DFT results

HSE06 hybrid DFT predicts that trigonal RbMgRu2O8 (space group P-3) has a maximum absolute local magnetic moment on Ru (atomic-sphere integration) of 0.61 μB and a maximum absolute local magnetic moment on O (atomic-sphere integration) of 0.17 μB.

PBEsol+DMFT at 600 K with a fixed double counting, paramagnetic gives Co6Ni2B (space group P4/mmm) (double counting: fixed, bands: pbesol, kelvin: 600) a charge gap of the paramagnetic DMFT solution of 0.0 eV, a m*/m_band (DMFT) of 3.07, a Sommerfeld coefficient γ per formula unit from DMFT of 181.7 mJ/(mol K²), a largest long-lived local moment along one axis in paramagnetic DMFT of 1.39 μB and a maximum DMFT instantaneous local moment √⟨m_z²⟩ of 1.82 μB.

r²SCAN+rVV10 shifted to the HSE06 gap gives triclinic C22H32Cl2Cu2N6O10 (space group P-1) a photon energy at which the direct absorption coefficient reaches 1 μm⁻¹ of 3.23 eV, a calculated absorption threshold measured from the band-gap energy of 0.02 eV, an optical absorption coefficient for vertical transitions at a wavelength of 589 nm of 0.00 per μm and a η_max of an ideal 0.5 μm thick solar cell (direct transitions only) of 0.9 %.

r²SCAN+rVV10 gives LiPaTiSe4 (space group Imma) a DOS at E_F with SOC of 0.40 per eV per atom.

r²SCAN+rVV10 predicts that the cubic Cs2HgAsI6 (111) surface (space group Fm-3m) has a surface energy σ of 0.15 J/m2.

r2SCAN meta-GGA predicts that monoclinic Pt2Ag3Zn4 (space group C2/m) has a mean Bader charge on platinum atoms of -0.90 e, a mean Bader charge on silver atoms of -0.06 e and a mean Bader charge on zinc atoms of 0.49 e.

r2SCAN meta-GGA gives orthorhombic Fe2CoIr3 (space group Cmmm) a nearest-neighbour bond length d(Co–Ir) of 2.57 Å and a nearest-neighbour bond length d(Fe–Ir) of 2.58 Å.

r2SCAN meta-GGA gives tetragonal LaIr2Si (space group I4_1/amd) a nearest-neighbour bond length d(Ir–Si) of 2.39 Å and a nearest-neighbour bond length d(La–Ir) of 3.09 Å.

r²SCAN+rVV10 gives monoclinic Sc3AsTe3 (space group P2_1/m) (at a temperature of 600 K) a cubic-to-harmonic force ratio in percent at classical thermal displacements of 26, a four-phonon scattering as a percentage of all scattering of heat-carrying phonons of 9 and a coherences' conductivity κ_C as a percentage of total lattice thermal conductivity of 8.

r2SCAN meta-GGA gives monoclinic Na3YBr6 (space group P2_1/c) a volume of 29.6 A^3/atom.

r2SCAN meta-GGA gives Ca11Cu4In9 (space group Cmmm) a mean Bader charge on calcium atoms of 1.30 e, a mean Bader charge on copper atoms of -1.00 e and a mean Bader charge on indium atoms of -1.15 e.

r²SCAN+rVV10 gives cubic Li3Pd4Te (space group Im-3m) a D_calc of 8.16 g/cm3, a crystal binding energy relative to isolated atoms of 3.62 eV atom⁻¹ and a total DOS at the Fermi energy of 0.424 per eV per atom.

PET-OMat-S (machine-learned potential) predicts that monoclinic WMoP2As2 (space group Cm) has a Hill-averaged shear modulus G_H of 101.0 GPa, a Young's modulus (Voigt–Reuss–Hill average) of 249.2 GPa, a ν_VRH of 0.234, a longitudinal acoustic velocity (polycrystalline average) of 5.844 km s⁻¹, a transverse sound velocity v_t of the polycrystalline aggregate of 3.443 km s⁻¹ and a Debye temperature from elastic constants of 451.1 K.

r²SCAN with HSE06's shift gives amorphous germanium-tellurium-sulfur (17 at.% Ge, 32 at.% Te and 51 at.% S) (remark: a learned potential made the glass) a refractive index at 1550 nm of 2.825.

r²SCAN + spin-orbit coupling predicts that hole carriers in orthorhombic NaBF4 (remark: The holes are so heavy that they may hop rather than move in bands, which the calculation assumes) has an absolute Seebeck coefficient S(T = 900 K) at doping level N = 1e+18 cm⁻³ of 923 μV K⁻¹, an absolute Seebeck coefficient S(T = 900 K) at doping level N = 1e+19 cm⁻³ of 725 μV K⁻¹, an absolute Seebeck coefficient S(T = 900 K) at doping level N = 1e+20 cm⁻³ of 526 μV K⁻¹ and an absolute Seebeck coefficient S(T = 900 K) at doping level N = 1e+21 cm⁻³ of 328 μV K⁻¹.

r2SCAN meta-GGA gives monoclinic Hf2Cr3Si4 (space group P2_1/c) a mean Bader charge on hafnium atoms of 1.45 e, a mean Bader charge on chromium atoms of 0.46 e and a mean Bader charge on silicon atoms of -1.07 e.

DD-r²SCANH gives C5H9NO3S (space group P1) (at 3 GPa) a calculated smallest direct gap of 7.369 eV.

r2SCAN meta-GGA gives MgHf2Zr (space group P4/mmm) a magnitude of e²qQ/h at the Hf site of 599 MHz, a highest Hf NQR frequency of 128 MHz, a V_zz at the Zr nucleus of -2.60 ×10²¹ V/m², a Zr-site field-gradient asymmetry parameter of 0.00, a magnitude of e²qQ/h at the Zr site of 11.1 MHz and a highest Zr NQR frequency of 3.32 MHz.

r2SCAN meta-GGA predicts that cubic AgInGa (space group F-43m) has an Ag 4d partial density of states at the Fermi level per eV per Ag atom of 0.054, an In 5s partial density of states at the Fermi level per eV per In atom of 0.083, an In 5p partial density of states at the Fermi level per eV per In atom of 0.33, a Ga 4s partial density of states at the Fermi level per eV per Ga atom of 0.076 and a Ga 4p partial density of states at the Fermi level per eV per Ga atom of 0.38.

r²SCAN+rVV10 gives the cubic Y3AlO (221) surface (space group Pm-3m) a work function of 3.05 eV.

r²SCAN+rVV10 shifted to the HSE06 gap gives cubic Y2S3 (space group Ia-3) a photon energy at which the direct absorption coefficient reaches 10 μm⁻¹ of 4.06 eV, an optical absorption coefficient for vertical transitions at a wavelength of 589 nm of 0.00 per μm and a η_max of an ideal 0.5 μm thick solar cell (direct transitions only) of 0.4 %.

r2SCAN meta-GGA gives the orthorhombic Ba4InNbO8 (111) surface (space group Cmmm) (terminated by O over 2 Ba, from the bulk band edges) a surface ionization potential of 4.00 eV.

HSE06 hybrid DFT gives Rb2SnH5F (space group I4mm) (+2.25% uniaxial strain along [100], other dimensions held) a calculated electronic band gap of 2.97 eV.

r²SCAN+rVV10 gives rhombohedral NiS(02-21)/monoclinic XeF3(10-1) a shortest nearest-neighbor distance across the interface of 1.77 Å and a dipole potential step across the interface of -0.805 eV.

HSE06 hybrid DFT predicts that the XPS Si 2p3/2 signal of hexagonal Al4SiC4 has a BE relative to the VBM of 99.50 eV.

r²SCAN with HSE06 band edges gives chlorine incorporated on the oxygen sublattice in rhombohedral RbYO2 (space group R-3m) (remark: further charges may be stable) a donor level (+/0) above E_v of 5.12 eV and a donor ionization energy (+/0) of 0.04 eV.

r²SCAN with HSE06 band edges gives the oxygen self-interstitial in brannerite-type CdV2O6 an emission linewidth at 300 K for electron capture by the +1 charge state of 0.70 eV.

r²SCAN+rVV10 gives the orthorhombic K2MoOCl5 (100) surface (space group Pnma) (terminated by half a layer of O2Cl2 over Mo, 2 Cl, 2 K, Cl, 2 Cl, Cl, 2 K, 2 Cl, Mo and O2Cl2) a m_loc of the uppermost Mo sites of 0.38 μB.

r2SCAN meta-GGA predicts that orthorhombic La2ZrS5 (space group Pnma) has a B_0 of 79 GPa.

r2SCAN meta-GGA predicts that NiAu2Te2 (space group Ibam) has a Ni 3d partial density of states at the Fermi level per eV per Ni atom of 0.86, an Au 5d partial density of states at the Fermi level per eV per Au atom of 0.20, a Te 5s partial density of states at the Fermi level per eV per Te atom of 0.030 and a Te 5p partial density of states at the Fermi level per eV per Te atom of 0.70.

r²SCAN+rVV10 predicts that orthorhombic CsBiZnTe3 (space group Cmcm) (at a temperature of 300 K) has a phonon thermal conductivity of 0.91 W/mK, a lattice thermal conductivity κ_pure of isotopically pure material of 0.91 W/mK, a lattice thermal conductivity κ_L for 100 nm grains of 0.76 W/mK, a lattice contribution to the thermal diffusivity of 0.81 mm²/s, a C_V of 1.12 MJ/(m³ K) and a heat-capacity-weighted anharmonic linewidth-to-frequency ratio in percent of 3.6.

r²SCAN + spin-orbit coupling gives holes in MgGa2SnAs4 (space group I-42m) (remark: The undoped crystal's own electrons and holes change the coefficient by 10 μV/K or more up to 10¹⁸ per cm³ at 900 K, and the second set's often at heavier doping and lower temperature too. Those values hang on the gap, and on giving electrons and holes the same relaxation time. r2SCAN usually makes a gap too narrow. HSE06 gives these bands a gap of 1.10 eV) a maximum power factor per unit relaxation time (PF/τ) at 300 K of 8.9 ×10¹⁰ W/(m K² s), a maximum power factor per unit relaxation time (PF/τ) at 600 K of 32 ×10¹⁰ W/(m K² s) and a maximum power factor per unit relaxation time (PF/τ) at 900 K of 61 ×10¹⁰ W/(m K² s).